| Crystal | Symmetry | System | Method | Result |
|---|---|---|---|---|
| magnesium manganese titanium oxide MgMn3TiO8 | C2/m, #12 | - | r²SCAN+U | electron mass (along b) 1.4 m_e; electron mass (at 2° from a) 4.0 m_e; electron mass (at 2° from the normal to the ab plane) 29 m_e |
| ZrSiTe–monolayer BiOBr interface | - | - | r²SCAN+rVV10 | unrelaxed work of separation 0.218 J/m²; spacing 3.588 Å; work function of the contact 4.905 eV; change of vacuum level on adding the sheet -0.045 eV |
| Y2V2Si2C | C2/m, #12 | - | r2SCAN | volume 17.0 Å³/atom |
| ZrSe2S | P2_1/m, #11 | 300 K | r²SCAN+rVV10 | frequency below which heat is carried (50%) 60 cm-1; frequency below which heat is carried (90%) 116 cm-1 |
| Ca2SiB2O7 | P-421m | start: r²SCAN | GW (G₀W₀@r²SCAN) | calculated band gap 9.08 eV |
| β-LaSc3(BO3)4 | R32 | - | r2SCAN | mean on site force constant (La) 173 N/m; mean on site force constant (Sc) 261 N/m; mean on site force constant (B) 611 N/m; mean on site force constant (O) 322 N/m |
| corundum (Al2O3) | - | complex of titanium replacing aluminum and zirconium replacing aluminum | HSE06 | binding energy (positive if they attract) (Fermi level at the valence band's top) -0.35 eV; binding energy (positive if they attract) (Fermi level at mid-gap) 0.11 eV; binding energy (positive if they attract) (Fermi level at the conduction band's bottom) 0.69 eV; binding energy (positive if they attract) (between neutral defects) 1.22 eV |
| Ra(OH)2·H2O | Pmc2_1, #26 | - | r²SCAN+rVV10 | energy above hull 0.0 meV/atom; cohesive energy 4.06 eV/atom; density 5.26 g/cm³; formation energy with spin-orbit coupling -1.614 eV/atom |
| K2Zn(SeO4)2·6H2O | P2_1/c, #14 | - | r2SCAN | elastic constant (C11) 37.8 GPa; elastic constant (C12) 19.8 GPa; elastic constant (C13) 21.4 GPa; elastic constant (C22) 42.2 GPa; elastic constant (C23) 16.5 GPa; elastic constant (C33) 47.8 GPa |
| Mg2ZrN2 | P-3m1 | - | r2SCAN | plasma energy (a) 4.7 eV; plasma energy (c) 2.0 eV |
| barium strontium zinc germanide BaSr2Zn2Ge2 | R-3m, #166 | - | r²SCAN+rVV10 | reflectance (450 nm) 43 %; reflectance (550 nm) 46 %; reflectance (633 nm) 45 %; reflectance (650 nm) 45 % |
| BaCu2BiSb | P4/nmm | - | r²SCAN+rVV10 | interband ε2 (3 eV) 14; interband ε2 (5 eV) 7.0 |